When CaLaSn₂O₆ (R32) is calculated with GGA-PBE, the unit-cell volume (hexagonal axes, 30 atoms) is 428.2 Å³ and the volume per atom is 14.27 Å³.
When rubidium hexafluorophosphate (R-3) is calculated with r2SCAN+D4, the unit-cell volume (hexagonal axes) is 333.1 Å³ and the number of formula units Z is 3.
We ran GGA-PBEsol on wurtzite zinc telluride and found that its unit-cell volume is 111.7 Å³ and its number of atoms in the cell is 4.
When Ag₂HgSiO₄ (I-42m) is calculated with r²SCAN, the unit-cell volume (Z = 2) is 231.8 Å³.
We ran GGA-PBEsol on Zr₃In (P6₃/mmc) and found that its unit-cell volume is 173.0 Å³ and its number of atoms in the cell is 8.
When AlI3 (P21/c) is calculated with GGA-PBE, the unit-cell volume is 876.3 Å³, the number of formula units Z is 4 and the volume per atom is 54.77 Å³.
We ran HSE on KLaTa2O7 (Amm2) and found that its unit-cell volume (22 atoms) is 336.6 Å³.
When Ga₂InAsSb₂ (Imm2) is calculated with HISS, the unit-cell volume is 338.1 Å³ and the number of atoms in the cell is 12.
We ran SevenNet-l3i5 (machine-learned potential) on Cd₂HgZnS₄ (Amm2) and found that its unit-cell volume is 397.0 Å³ and its number of formula units Z is 2.
When titanium monosulfide (P-6m2) is calculated with HISS+SOC, the unit-cell volume is 28.70 Å³, the number of atoms in the cell is 2 and the volume per atom is 14.35 Å³.
When TeI2 (P42/mnm) is calculated with r2SCAN+D4, the unit-cell volume is 298.7 Å³ and the number of atoms in the cell is 6.
When ScZrRu₃Ni₃ (P-4m2) is calculated with PET-MAD-S 1.6 (machine-learned potential), the unit-cell volume (8 atoms) is 111.5 Å³.
We ran r²SCAN on Ta₄SiC₂ (Cmcm) and found that its unit-cell volume (28 atoms) is 375.8 Å³.
When MgCd₄SSe₄ (Imm2) is calculated with GGA-PBEsol, the unit-cell volume is 539.1 Å³ and the number of formula units Z is 2.
When Be2B2O5 (Cmc21) is calculated with r²SCAN, the unit-cell volume (Z = 4) is 257.4 Å³.
When Ag₂Ga₈Al (C2/m) is calculated with r²SCAN, the unit-cell volume is 418.0 Å³, the number of formula units Z is 2 and the volume per atom is 19.00 Å³.
When α-titanium silicon carbide is calculated with MS2, the unit-cell volume (Z = 2) is 143.3 Å³.
When Ta₄Nb₅ (I4/mmm) is calculated with GGA-PBEsol, the unit-cell volume is 316.3 Å³, the number of formula units Z is 2 and the volume per atom is 17.57 Å³.
We ran r²SCAN on alpha-gadolinium sesquisulfide and found that its unit-cell volume (Z = 4) is 445.0 Å³ and its volume per atom is 22.25 Å³.
When Au3In (Pm-3m) is calculated with sX-LDA, the unit-cell volume is 72.91 Å³ and the number of atoms in the cell is 4.
When BaLaHf2O6 (P4/mmm) is calculated with r²SCAN, the unit-cell volume (Z = 1) is 142.8 Å³ and the volume per atom is 14.28 Å³.
We ran GGA-PBE on PbAlO(BO₃) (Pnma) and found that its unit-cell volume (Z = 4) is 338.5 Å³ and its volume per atom is 12.09 Å³.
When AgPtSb (F-43m) is calculated with PET-MAD-S 1.6 (machine-learned potential), the unit-cell volume is 251.7 Å³, the number of atoms in the cell is 12 and the volume per atom is 20.98 Å³.
When Cu₃Zn₂O₅ (P-4m2) is calculated with r²SCAN, the unit-cell volume is 447.6 Å³ and the number of formula units Z is 4.